Simulation summary

SrLaAuSe3 (Pnma, #62) by r2SCAN+rVV10 → field gradient Vzz (Sr) -2.21 ×10²¹ V/m², field gradient's asymmetry (Sr) 0.14, quadrupole coupling size (Sr) 16.3 MHz, highest NQR line (Sr) 2.71 MHz, field gradient Vzz (La) 2.28 ×10²¹ V/m²
Rb3NaNp2Se6 (C2/m, #12) by r2SCAN+rVV10 → field gradient Vzz (Na) 0.31 ×10²¹ V/m², field gradient's asymmetry (Na) 0.40, quadrupole coupling size (Na) 0.782 MHz, highest NQR line (Na) 0.401 MHz
Ba3Sr2Cu (C2/m, #12) by r2SCAN → field gradient Vzz (Sr) -1.55 ×10²¹ V/m², field gradient's asymmetry (Sr) 0.78, quadrupole coupling size (Sr) 11.4 MHz, highest NQR line (Sr) 1.80 MHz, field gradient Vzz (Cu) 0.88 ×10²¹ V/m², field gradient's asymmetry (Cu) 0.79
Fr6I5Cl (C2/m, #12) by r2SCAN+rVV10 → field gradient Vzz (Cl) 0.27 ×10²¹ V/m², field gradient's asymmetry (Cl) 0.11, quadrupole coupling size (Cl) 0.527 MHz, highest NQR line (Cl) 0.264 MHz
Ir2PtB2 (I4/mmm, #139) by r2SCAN → field gradient Vzz (B) -1.28 ×10²¹ V/m², field gradient's asymmetry (B) 0.00, quadrupole coupling size (B) 1.26 MHz, highest NQR line (B) 0.629 MHz
Sr2Pd3PtIn4 (P-4m2) by r2SCAN → field gradient Vzz (Sr) 0.59 ×10²¹ V/m², field gradient's asymmetry (Sr) 0.93, quadrupole coupling size (Sr) 4.33 MHz, highest NQR line (Sr) 0.668 MHz
Rb3Gd(PO4)2 (P-3m1, #164) by r2SCAN → field gradient Vzz (Gd) 4.64 ×10²¹ V/m², field gradient's asymmetry (Gd) 0.00, quadrupole coupling size (Gd) 143 MHz, highest NQR line (Gd) 71.3 MHz, field gradient Vzz (P) -2.61 ×10²¹ V/m², field gradient's asymmetry (P) 0.00
Rb2Sc2ZrTe6 (C2/m, #12) by r2SCAN+rVV10 → field gradient Vzz (Rb) -3.98 ×10²¹ V/m², field gradient's asymmetry (Rb) 0.01, quadrupole coupling size (Rb) 12.9 MHz, highest NQR line (Rb) 6.43 MHz, field gradient Vzz (Sc) -0.74 ×10²¹ V/m², field gradient's asymmetry (Sc) 0.10